First-principles data

orthorhombic TaVN$_{2}$ (#36)
functional: PET-OMat-S (machine-learned potential)
frequency of the lowest Γ-point optical mode (negative values denote imaginary frequencies): 188.5 cm-1

rhombohedral HfZr$_{3}$C$_{2}$ (01$\bar{1}$5) surface (#166)
functional: DFT-r2SCAN
surface energy γ: 1.95 J m-2

TlTbSe2 (R-3m), electrons
functional: DFT-HSE06
Seebeck coefficient S at T = 300 K and doping concentration 1e+18 cm⁻³: -626 μV/K
Seebeck coefficient S at T = 300 K and doping concentration 1e+19 cm⁻³: -428 μV/K
Seebeck coefficient S at T = 300 K and doping concentration 1e+20 cm⁻³: -234 μV/K
Seebeck coefficient S at T = 300 K and doping concentration 1e+21 cm⁻³: -76 μV/K

hexagonal Co$_{2}$Ge (#194)
functional: DFT-HSE06
remark: doubtful: a missing or small moment may come from starting with too little spin, or none
ΔE$_{f}$: 0.34 eV per atom

Mo2SeS3 (P3m1), S vacancy, site 1b at 1/3 2/3 0.88
functional: r²SCAN+rVV10 with HSE06 band edges
trap level E$_{t}$ − E$_{v}$ (1-/0): 0.82 eV
trap depth E$_{c}$ − E$_{t}$ (1-/0): 0.35 eV

tetragonal Ta$_{3}$Ru$_{5}$B$_{2}$ (#127), mobile electrons
functional: r²SCAN with spin–orbit coupling
remark: The undoped crystal's own electrons and holes change the coefficient by 10 μV/K or more up to 10²¹ per cm³ at 300 K, up to 10²¹ at 600 K and up to 10²¹ at 900 K, and the second set's often at heavier doping and lower temperature too. Those values hang on the overlap, and on giving electrons and holes the same relaxation time. r2SCAN can close a real gap. HSE06 gives these bands no gap
Seebeck coefficient S at T = 300 K and doping concentration 1e+18 cm⁻³: -3 μV/K
Seebeck coefficient S at T = 300 K and doping concentration 1e+19 cm⁻³: -3 μV/K
Seebeck coefficient S at T = 300 K and doping concentration 1e+20 cm⁻³: -3 μV/K
Seebeck coefficient S at T = 300 K and doping concentration 1e+21 cm⁻³: -2 μV/K

tetragonal Ag$_{2}$GaAlSe$_{4}$ (#82)
functional: r²SCAN+rVV10 and r²SCAN
C$_{16}$: 0.3 GPa

YRh on top of 4H-SiC(0001)
functional: r²SCAN with HSE06 band edges
remark: this method failed its lab check
n-type SBH: 1.25 eV
p-type SBH: 1.89 eV

hexagonal Ba$_{3}$Co(CN)$_{3}$ (#176), holes
functional: r²SCAN with spin–orbit coupling
remark: The undoped crystal's own electrons and holes change the coefficient by 10 μV/K or more up to 10¹⁸ per cm³ at 600 K and up to 10¹⁹ at 900 K, and the second set's often at heavier doping and lower temperature too. Those values hang on the gap, and on giving electrons and holes the same relaxation time. r2SCAN usually makes a gap too narrow. HSE06 gives these bands a gap of 1.18 eV
Seebeck coefficient S at T = 900 K and doping concentration 1e+18 cm⁻³: 32 μV/K
Seebeck coefficient S at T = 900 K and doping concentration 1e+19 cm⁻³: 451 μV/K
Seebeck coefficient S at T = 900 K and doping concentration 1e+20 cm⁻³: 357 μV/K
Seebeck coefficient S at T = 900 K and doping concentration 1e+21 cm⁻³: 156 μV/K

tetragonal Ta$_{2}$NbSb (#131)
functional: DFT-r2SCAN
modulus of rigidity: 90.9 GPa
modulus of elasticity: 236 GPa
Poisson's coefficient ν: 0.30
D$_{calc}$: 13.1 g/cm³
hydrostatic bulk modulus: 193 GPa
universal elastic anisotropy index: 0.46

trigonal PbMg$_{2}$S$_{3}$ (#156)
functional: DFT-PBEsol
ΔE$_{f}$: -1.01 eV per atom

Ni5Rh2Pd2 (P-1)
functional: DFT-r2SCAN
spontaneous magnetization: 0.71 T
P(E$_{F}$): -66 %